| Formula | Symmetry | Functional | EFG tensor eigenvalue V_zz for Bi [×10²¹ V/m²] | Electric field gradient asymmetry η at the bismuth nucleus | Bi NQCC (absolute value) [MHz] | Highest nuclear quadrupole resonance frequency of bismuth [MHz] |
|---|---|---|---|---|---|---|
| Au5Zn4Bi | P4/mmm | r²SCAN | 31.4 | 0.00 | 320 | 53.4 |